{"formula": "NiU₃O₁₀ (nickel uranium oxide)", "sg": "No. 2", "xc": "r²SCAN+U", "total spin moment per formula unit [μB]": 0.00}
{"formula": "LiEuGdSe3", "sg": "C2/m", "xc": "r²SCAN+rVV10", "total spin moment per formula unit [μB]": 0.00}
{"formula": "Al2SnTe", "sg": "I-42d", "xc": "r²SCAN+rVV10", "total spin moment per formula unit [μB]": 0.00}
{"formula": "CrTi₂HfN₄ (chromium titanium hafnium nitride)", "sg": "No. 65", "xc": "hybrid DFT (HSE06)", "remark": "another spin order may be lower", "total spin moment per formula unit [μB]": 1.98}
{"formula": "Ce₂CoNiN (cerium cobalt nickel nitride)", "sg": "No. 123", "xc": "DFT (PBEsol)", "remark": "another spin order may be lower", "total spin moment per formula unit [μB]": 0.86}
{"formula": "Mn-Fe compound MnFe₇", "sg": "No. 225", "xc": "DFT (PBEsol)", "remark": "doubtful", "total spin moment per formula unit [μB]": 1.48}
{"formula": "Pd7Au2O10", "sg": "I41", "xc": "DFT (r2SCAN)", "total spin moment per formula unit [μB]": 0.00}
{"formula": "Li₄Sc₃Zr₇Ir₈Cu₃Sn₆Sb₄", "sg": "No. 3", "xc": "DFT (r2SCAN)", "total spin moment per formula unit [μB]": 0.00}